Calculated properties

SrAs2O6 in #193, at 300 K by r2SCAN => v_median of heat carriers along the axis of largest κ 2.9 km/s, median relaxation time of heat-carrying phonons along the highest-κ direction 13 ps
MnBiSr2S5 in #36, at 300 K by r2SCAN => v_median of heat carriers along the axis of largest κ 1.5 km/s, median relaxation time of heat-carrying phonons along the highest-κ direction 3.8 ps
Al2CuAgS4 in #121, at 600 K by r2SCAN => v_median of heat carriers along the axis of largest κ 2.3 km/s, median relaxation time of heat-carrying phonons along the highest-κ direction 1.6 ps
ScUS3 in Cmcm, at 600 K by r2SCAN => v_median of heat carriers along the axis of largest κ 1.9 km/s, median relaxation time of heat-carrying phonons along the highest-κ direction 4.7 ps
ScCsGeS3 in #11, at 300 K by r²SCAN+rVV10 => v_median of heat carriers along the axis of largest κ 1.6 km/s, median relaxation time of heat-carrying phonons along the highest-κ direction 5.0 ps
AmOBr in #129, at 300 K by r²SCAN+rVV10 => median v_g (heat carriers, lowest-κ direction) 0.80 km/s, median relaxation time of heat-carrying phonons along the lowest-κ direction 12 ps
Ca4CN4 in #62, at 300 K by r2SCAN => median heat-carrier speed 3.0 km/s
AlSrGeH in #156, at 600 K by r2SCAN => median heat-carrier speed 2.5 km/s